{"formula": "intermetallic Sc3Ru2Pt", "sg": "P4/mmm", "xc": "MACE-MPA-0 (machine-learned potential)", "cell volume [Å³]": 101.1, "number of formula units Z": 1}
{"formula": "intermetallic SrScIr4", "sg": "F-43m", "xc": "r²SCAN", "cell volume [Å³]": 426.6, "number of atoms in the cell": 24}
{"formula": "wurtzite SiGe", "sg": "P6_3mc", "xc": "r²SCAN", "unit-cell volume [Å³]": 85.13, "number of formula units Z": 2}
{"formula": "Cs5Mn2S6 (cesium manganese sulfide)", "sg": "C2/c", "xc": "r²SCAN+rVV10", "cell volume [Å³]": 1735, "number of atoms in the cell": 52}
{"formula": "SmNiRuGe2", "sg": "I-4m2", "xc": "GGA-PBEsol", "unit cell volume [Å³]": 170.2, "number of formula units Z": 2}
{"formula": "Rb3Sr2USe6 (rubidium strontium uranium selenide)", "sg": "C2/m", "xc": "r²SCAN+rVV10", "volume of the conventional unit cell [Å³]": 786.7, "number of formula units Z": 2}
{"formula": "ordered Cs0.5Rb0.5Cl", "sg": "P-3m1", "xc": "GGA-PBEsol", "unit cell volume [Å³]": 151.4, "number of atoms in the cell": 4}
{"formula": "L10 TiGa", "xc": "GGA-PBEsol", "cell volume [Å³]": 30.20, "number of atoms in the cell": 2}